First-principles data

Compound  Symmetry  Method  Result
La2Rh5Si2  P4/mmm  r2SCAN  NN Rh–Si separation 2.33 Å; NN La–Rh separation 2.96 Å
MgPd2Y  #123  r2SCAN  electric field gradient (EFG) Vzz at palladium nuclei -1.38 ×10²¹ V/m²; EFG asymmetry parameter η at the Pd site 0.00; size of the Pd NMR quadrupolar coupling CQ 22.1 MHz; highest Pd NQR frequency 6.63 MHz